Within r2SCAN meta-GGA, Ag<sub>3</sub>GeO<sub>4</sub> (P-1) is found to have a V/N of 15.2 Å3/atom. Within r2SCAN meta-GGA, Ta2Fe3Ir (P63/mmc) is found to have a ratio of absorption cross-section to particle volume for a small sphere suspended in water at wavelengths of 400 to 700 nm of 12 μm²/μm³ and a ratio of absorption cross-section to particle volume for a small sphere suspended in water at wavelengths of 700 to 1350 nm of 3.9 μm²/μm³. Within r2SCAN meta-GGA, Ba2CuTaTe5 (P-1, triclinic) is found to have an enthalpy of formation of -1.06 eV atom⁻¹. Within r2SCAN meta-GGA, a FePtSi(112) slab (Pnma) is found to have a surface energy γ of 1.50 J m-2. an Ag<sub>3</sub>FeO<sub>8</sub>V<sub>2</sub>(100) slab (C2/c) (AgO (out of AgVO<sub>2</sub>) termination above VO (out of AgVO<sub>2</sub>) and O) was studied in r2SCAN+U, where its local magnetic moment of the topmost Fe atoms equals 3.86 μB. WMnFe4 (F-43m) was studied in r2SCAN meta-GGA, where its total DOS at the Fermi energy calculated with SOC equals 0.61 per eV per atom and its cohesive energy per atom with spin-orbit coupling (SOC) equals 4.79 eV atom⁻¹. Ba2La2NiW2O12 (R-3m) was studied in r2SCAN+U, where its slope of E<sub>g</sub> versus pressure equals -9.8 meV/GPa, its calculated V(dE_g/dV) equals 1.21 eV, its calculated volume deformation potential of the minimum direct band gap equals 1.11 eV, its slope of ln(magnetic moment) vs. ln(volume) equals -0.04 and its hydrostatic bulk modulus equals 124 GPa. Within r2SCAN+rVV10, CoPt2Te6 (C2/m) is found to have an enthalpy of formation of -0.31 eV atom⁻¹. F<sub>6</sub>InTlZn (Imma) was studied in r2SCAN meta-GGA, where its average electron effective mass equals 1.20 m_e. H<sub>i</sub> in vanadium pentoxide (Pnma) was studied in r2SCAN+rVV10 with HSE06 band edges, where its luminescence band width at room temperature for capture of a hole by the defect with charge 0 equals 0.44 eV. Within DFT (PBEsol), Al<sub>2</sub>CuW (I4/mmm) is found to have a C13 of 125.5 GPa, a C33 of 224.3 GPa, a C44 of 67.02 GPa, a VRH Poisson's ratio of 0.327, a polycrystalline longitudinal elastic wave velocity v<sub>l</sub> of 5.365 km s⁻¹ and an aggregate shear-wave velocity V<sub>S</sub> of 2.720 km s⁻¹. La2Hf2O5S2 (I4/mmm) was studied in HSE06 hybrid DFT, where its calculated VBM–CBM gap equals 3.28 eV. BiO<sub>22</sub>Sr<sub>4</sub>V<sub>6</sub>W (P1) was studied in r2SCAN meta-GGA (remark: the magnetic order is undecided), where its magnetic moment per atom equals 0.09 μ_B/atom. Within r2SCAN+rVV10, C32H30N4O4 (P-1) is found to have an E_above_hull of 224 meV atom⁻¹, a cohesive energy of 5.05 eV atom⁻¹ and a ρ<sub>calc</sub> of 1.34 g/cc. Within HSEsol, a GaN<sub>4</sub>PZn<sub>2</sub>(100) slab (I-4) (11.1 Å film) is found to have an E<sub>vac</sub> − E<sub>VBM</sub> of 6.96 eV. Nitrogen vacancy hopping in AlGa<sub>3</sub>N<sub>4</sub> (Cm) (ion charge: -3, path: the easiest) was studied in HSE06 on a learned potential's paths, where its migration barrier equals 2.72 eV. Within r2SCAN+rVV10, MgMnTe2 (P-4m2) is found to have an average electron effective mass of 1.70 m_e. Within r2SCAN+rVV10, wurtzite indium antimonide (P6<sub>3</sub>mc) is found to have an average linear thermal expansivity at room temperature of 5.0 ppm/K, an average linear thermal expansion coefficient between 300 and 1000 K of 5.3 ppm/K, an α<sub>L</sub> (full QHA, 300 K) of 5.2 ppm/K, an average Gruneisen parameter at room temperature of 0.59, a thermal pressure coefficient γ<sub>V</sub> at room temperature of 0.68 MPa/K and a relative volume increase due to zero-point motion of 0.25 % of volume. Experiment gives InSb (F-43m) a Grüneisen parameter of 0.5 (298 K). Experiment gives InSb (zincblende, F-43m) a linear thermal expansion coefficient of 4.9 10⁻⁶/K (300 K). Within r2SCAN meta-GGA, Au<sub>3</sub>Ba<sub>2</sub>Bi (Fmmm) is found to have an ω<sub>p</sub> of 2.65 eV, a r.m.s. Fermi speed of 5.01 ×10⁵ m/s, an electrical resistivity times electron MFP of 43.7 ×10⁻¹⁶ Ω m², a minimum plasma frequency of 0.90 eV, a maximum plasma energy ħω_p of 3.22 eV and a resistivity–mean free path product along the best axis of 29.0 ×10⁻¹⁶ Ω m². Within PET-MAD-S 1.6 (machine-learned potential), LuAgSSe (R-3m) (+1.5% biaxial strain in the (11-20) plane) is found to have a V/N of 22.6 Å3/atom. HgMgSe<sub>2</sub> (Pmn2<sub>1</sub>) was studied in r2SCAN meta-GGA, where its powder SHG coefficient equals 23.7 pm/V, its maximum SHG coefficient d for parallel pump and harmonic polarizations equals 46.2 pm/V and its Miller's delta equals 0.129 pm/V. Within r2SCAN+rVV10, C22H24N2NiO8 (P-1) is found to have a hole mass along an axis tilted 7° from [101] of 16 m_e. Pm<sub>Li</sub> in rock-salt lithium hydride was studied in HSE06 hybrid DFT (remark: 4f levels left out), where its (+/2+) double donor level above the valence band equals 2.47 eV, its (+/2+) double donor level below the conduction band equals 1.50 eV, its (0/+) donor level above the valence band equals 3.24 eV and its (0/+) donor level below the conduction band equals 0.73 eV. nickel dioxide (P6<sub>3</sub>/mmc) was studied in r2SCAN+U+rVV10, where its electric field gradient V<sub>zz</sub> at Ni equals -2.01 ×10²¹ V/m², its quadrupole asymmetry parameter for nickel equals 0.00, its modulus of the nickel nuclear quadrupole coupling e²Qq/h equals 7.86 MHz, its frequency of the uppermost Ni NQR line equals 3.93 MHz, its electric field gradient V<sub>zz</sub> at O equals -3.99 ×10²¹ V/m² and its quadrupole asymmetry parameter for oxygen equals 0.00. TaW<sub>5</sub>Zr<sub>4</sub> (P4/mmm) was studied in optPBE-vdW, where its V/N equals 18.6 Å3/atom. Neutral Cu<sub>Pt</sub> in CuPt<sub>2</sub>W (P4/mmm) (32-atom cell, from the pure elements) was studied in N12 (remark: doubtful: it includes the strain energy of another functional's geometry), where its E<sub>f</sub> equals 0.91 eV. Within HSE06 hybrid DFT, Mn<sub>Ti</sub> (4-fold site) in C<sub>4</sub>NTi<sub>8</sub> (R-3m) (1 in 16) is found to have a near-Fermi-level density of states (DOS, window half-width ≈ 0.4 eV) of 0.314 states/eV per atom, a near-E<sub>F</sub> spin polarization of 2.79 %, a net magnetic moment of the simulation cell (spin only) of 3.58 μB and a maximum site-projected spin moment of 3.006 μB. Within DFT (PBEsol), Al<sub>2</sub>Te<sub>6</sub>Zn<sub>3</sub> (R3) is found to have a C13 of 17.38 GPa, a C33 of 84.10 GPa, a C44 of 17.42 GPa, a VRH Poisson's ratio of 0.263, a polycrystalline longitudinal elastic wave velocity v<sub>l</sub> of 3.471 km s⁻¹ and an aggregate shear-wave velocity V<sub>S</sub> of 1.967 km s⁻¹. PdPt<sub>2</sub>Sc<sub>2</sub>Zr (C2/c) (+2% biaxial strain in the (001) plane) was studied in HSE06 hybrid DFT, where its near-Fermi-level density of states (DOS, window half-width ≈ 0.4 eV) equals 0.376 states/eV per atom, its elastic strain energy equals 10.88 meV atom⁻¹ and its ⟨σ<sub>∥</sub>⟩ (tension positive) equals 4.582 GPa. HgTe<sub>2</sub>Zn (I-42d) (at 4.5 GPa) was studied in PET-OMAD-S (machine-learned potential) (remark: without LO-TO splitting), where its maximum zone-center phonon frequency (no LO-TO splitting) equals 218 cm^-1. Gd3Al4CmO12 (Pm) was studied in r2SCAN meta-GGA, where its total magnetic moment equals 0.00 μB per formula unit. Within HSE06 hybrid DFT, the inner-shell 4f7/2 electrons of Hf atoms in Bi<sub>2</sub>HfMgO<sub>6</sub> (P2<sub>1</sub>/c) is found to have a core-electron binding energy (CEBE) measured from the VB top of 13.96 eV.